Simulation summary

compound; space group; theory; average interband ε₂ between 800 and 2500 nm
Sc₃Zr₄Al; Immm; DFT-r2SCAN; 36